{"formula": "Sn₄Cu₂In", "sg": "No. 166", "xc": "PET-OMAD-S (machine-learned potential)", "lowest optical phonon at the zone centre (negative if imaginary) [cm⁻¹]": 50.77}
{"formula": "BaScSe2", "sg": "R-3m", "xc": "vdW-DF3-opt2", "lowest optical phonon at the zone centre (negative if imaginary) [cm⁻¹]": 104.3}
{"formula": "SnK₂H₆", "sg": "No. 164", "xc": "PBEsol", "lowest optical phonon at the zone centre (negative if imaginary) [cm⁻¹]": 102.7}
{"formula": "NbCu2", "sg": "I4/mmm", "xc": "vdW-DF", "lowest optical phonon at the zone centre (negative if imaginary) [cm⁻¹]": 140.0}
{"formula": "IrTi₃Sc₂", "sg": "No. 166", "xc": "PBEsol", "lowest optical phonon at the zone centre (negative if imaginary) [cm⁻¹]": 98.79}
{"formula": "W₂VZr", "sg": "No. 123", "case": "same cell size and shape as NbVW₂", "xc": "PBEsol", "lowest optical phonon at the zone centre (negative if imaginary) [cm⁻¹]": 95.08, "resistivity from phonons at 300 K (in the basal plane) [μΩ cm]": 14.42, "resistivity from phonons at 300 K (along c) [μΩ cm]": 17.29, "electron-phonon coupling constant λ": 0.820, "electrons' mean free path at 300 K [nm]": 3.899}
{"formula": "SnCuPtSc", "sg": "No. 216", "xc": "PBEsol", "lowest optical phonon at the zone centre (negative if imaginary) [cm⁻¹]": 82.42}
{"formula": "SiSn", "sg": "No. 186", "case": "(0001)-plane biaxial strain: -1%", "xc": "GFN1-xTB (tight binding)", "lowest optical phonon at the zone centre (negative if imaginary) [cm⁻¹]": 26.36}
{"formula": "Ru₂MnTi", "sg": "No. 123", "xc": "r2SCAN", "lowest optical phonon at the zone centre (negative if imaginary) [cm⁻¹]": 151.8}
{"formula": "Sr2LaFeO6", "sg": "Fm-3m", "xc": "PBEsol+U", "remark": "not the ground state", "lowest optical phonon at the zone centre (negative if imaginary) [cm⁻¹]": -153.4}
{"formula": "Ga3AlSbP3", "sg": "Pm", "xc": "r2SCAN", "lowest optical phonon at the zone centre (negative if imaginary) [cm⁻¹]": 50.93}
{"formula": "α-krypton difluoride", "case": "P = 6 GPa", "xc": "HSE06+D3", "lowest optical phonon at the zone centre (negative if imaginary) [cm⁻¹]": 200.2}
{"formula": "TiZr2S2Se4", "sg": "C2/m", "case": "+2.25% biaxial strain in the (010) plane", "xc": "rVV10", "lowest optical phonon at the zone centre (negative if imaginary) [cm⁻¹]": -110.3}
{"formula": "MgHg5Se4Te2", "sg": "P3m1", "case": "on the lattice of MgCd5Se4Te2", "xc": "PET-OMat-S (machine-learned potential)", "lowest optical phonon at the zone centre (negative if imaginary) [cm⁻¹]": 13.67}
{"formula": "Co₃Cr₂VTa₆", "sg": "No. 71", "xc": "r2SCAN", "remark": "doubtful", "lowest optical phonon at the zone centre (negative if imaginary) [cm⁻¹]": 96.77}
{"formula": "GaPd", "sg": "No. 62", "case": "same cell size and shape as PdSn", "xc": "HSE06", "lowest optical phonon at the zone centre (negative if imaginary) [cm⁻¹]": 33.85}
{"formula": "InSbGeSe₄", "sg": "No. 160", "xc": "r2SCAN+rVV10", "lowest optical phonon at the zone centre (negative if imaginary) [cm⁻¹]": 16.75}
{"formula": "Zn₃CdS₃Te", "sg": "No. 8", "xc": "Stillinger-Weber (force field)", "lowest optical phonon at the zone centre (negative if imaginary) [cm⁻¹]": 76.84}
{"formula": "Zn₃Cd₂SSe₄", "sg": "No. 160", "case": "(112̄0)-plane biaxial strain: -1.5%", "xc": "r2SCAN", "lowest optical phonon at the zone centre (negative if imaginary) [cm⁻¹]": 26.76}
{"formula": "zinc silicate phase III", "xc": "rigid-ion Morse (force field)", "lowest optical phonon at the zone centre (negative if imaginary) [cm⁻¹]": 70.96}
{"formula": "MgRuGa", "sg": "Pmmm", "xc": "vdW-DF-C09", "lowest optical phonon at the zone centre (negative if imaginary) [cm⁻¹]": 142.7}
{"formula": "8H-silicon carbide", "case": "uniaxial strain ∥ [0001]: -1.5%", "xc": "r2SCAN", "lowest optical phonon at the zone centre (negative if imaginary) [cm⁻¹]": 116.1, "mean lattice thermal conductivity at 300 K [W/(m K)]": 371.4, "lattice thermal conductivity across the c axis at 300 K [W/(m K)]": 419.9, "lattice thermal conductivity along the c axis at 300 K [W/(m K)]": 274.4, "mean lattice thermal conductivity at 300 K with a single isotope of each element [W/(m K)]": 423.1, "lab value": "unstrained SiC (4H, P63mc): thermal conductivity = 345 W/(m K) (single crystal, along c, 300 K, semi-insulating); unstrained SiC (6H, P63mc): thermal conductivity = 4.9 W/(cm K), or 490 W/(m K) (in the basal plane, 298 K); unstrained SiC (phase not stated): thermal conductivity = 4.9 W/(cm K) (approximate)"}
{"formula": "CaAgSb", "sg": "F-43m", "xc": "PET-OMAD-S (machine-learned potential)", "lowest optical phonon at the zone centre (negative if imaginary) [cm⁻¹]": 121.0}
{"formula": "C2Si3", "sg": "Cm", "xc": "PET-OMat-S (machine-learned potential)", "lowest optical phonon at the zone centre (negative if imaginary) [cm⁻¹]": 145.6}